{"formula": "C6H14AgClN2O4", "sg": "P21/m", "xc": "r2SCAN+rVV10", "ΔHf [eV per atom]": -0.2}
{"formula": "Au4Ga3Sb3", "sg": "P3m1", "xc": "DFT (r2SCAN)", "Sb 5s electron count per atom (filled states)": 1.8, "occupied Sb 5s band centre relative to EF [eV]": -9.30, "Sb 5p electron count per atom (filled states)": 3.3, "occupied Sb 5p band centre relative to EF [eV]": -3.65}